Simulation summary

According to MACE-MPA-0 (machine-learned potential), LaAu2ZnCd (space group F222) has a cell volume V of 451.9 Å³ and a number of atoms in the cell of 20.
At the r2SCAN meta-GGA level, Cs2LiP (space group Cmcm) shows a unit cell volume (Z = 4) of 566.6 Å³ and a volume per atom of 35.41 Å³.
According to SevenNet-l3i5 (machine-learned potential), SnGeS3Se (space group P1) has a conventional cell volume of 176.2 Å³ and a number of formula units Z of 1.
According to r2SCAN meta-GGA, RbFeSe2 (space group C2/c) has a cell volume of 484.6 Å³ and a number of formula units Z of 4.
At the r2SCAN meta-GGA level, Mg$_{13}$Ni$_{2}$Pb$_{2}$ (space group I4/mmm, no. 139) shows a unit-cell volume (Z = 2) of 719.4 Å³.
At the PET-OMat-S (machine-learned potential) level, Hf$_{3}$Ru$_{3}$BiAs$_{2}$ (space group P3, no. 143) shows a volume of the unit cell (Z = 1) of 159.8 Å³.
At the HSE06 hybrid DFT level, AgInSn$_{2}$ (space group P4/mmm, no. 123) shows a unit cell volume of 98.74 Å³ and a number of atoms in the cell of 4.
According to r2SCAN meta-GGA, Mn$_{3}$Pd$_{5}$ (space group P4/mmm, no. 123) has a unit cell volume (Z = 1) of 118.1 Å³ and a volume per atom of 14.76 Å³.